## ordered CrCo₄In₂.₅Ga₀.₅ (I4/mmm)
r2SCAN meta-GGA results
net magnetization: 0.64 μB per atom

## FeCu₆Zn₁₂ (R-3)
r2SCAN meta-GGA results
net magnetization: 0.00 μB per atom

## CoNiPt (P21/m)
r2SCAN meta-GGA results
net magnetization: 1.04 μB per atom

## NdAlH₆ (R-3m)
PBEsol+SOC results
net magnetization: 0.37 μB per atom

## PuPtGe (Imm2)
r2SCAN meta-GGA results
net magnetization: 0.00 μB per atom

## CeAgPb (P6₃mc)
r2SCAN meta-GGA results
net magnetization: 0.00 μB per atom

## NiIn₂GeO₆ (R3)
r²SCAN+U results
net magnetization: 0.00 μB per atom

## Ba₁₂MnRu₃O₂₈ (P1)
r2SCAN meta-GGA results
remark: the magnetic order is undecided
net magnetization: 0.07 μB per atom

## Sc₅SbTe₅ (Cm)
rev-vdW-DF2 results
net magnetization: 0.00 μB per atom

## BiMn₂O₂(PO₄) (Pnma)
r²SCAN+U results
net magnetization: 0.00 μB per atom

## Mg5NiPt6 (Immm)
r2SCAN meta-GGA results
net magnetization: 0.00 μB per atom

## ScCrF₆ (Fm-3m)
r²SCAN+U results
net magnetization: 0.00 μB per atom

## K2H4CoSe2O10 (P-1)
HSE06 hybrid DFT results
net magnetization: 0.16 μB per atom

## Mn10Ge3Si3 (P-62m)
r2SCAN meta-GGA results
net magnetization: 1.82 μB per atom

## V3O4F2 (Pmn21)
r²SCAN+U results
net magnetization: 0.56 μB per atom

## Zr₆MnRu₃Al₂O₂ (R-3m)
r2SCAN meta-GGA results
net magnetization: 0.00 μB per atom

## TiCo₃Al₂ (Cmmm)
r2SCAN meta-GGA results
net magnetization: 0.00 μB per atom

## FeRu₃ (I4/mmm)
DFT (PBEsol) results
net magnetization: 0.00 μB per atom

## CuIn₄O₃(OH)₉ (P1)
r²SCAN+rVV10 results
net magnetization: 0.00 μB per atom

## CoNi₃Be₅ (P-31m)
r2SCAN meta-GGA results
remark: the magnetic order is undecided
net magnetization: 0.00 μB per atom

## ZnSnP₂ (P-4m2)
r²SCAN+rVV10 results
net magnetization: 0.00 μB per atom

## Cu₂AlBTe₄ (I-4)
r2SCAN meta-GGA results
net magnetization: 0.00 μB per atom

## Ti₆In₂O (C2/m)
r2SCAN meta-GGA results
net magnetization: 0.00 μB per atom

## LaCoNiAs₂ (I-4m2), uniaxial strain ∥ [001]: -3%
HSE06 hybrid DFT results
net magnetization: 0.41 μB per atom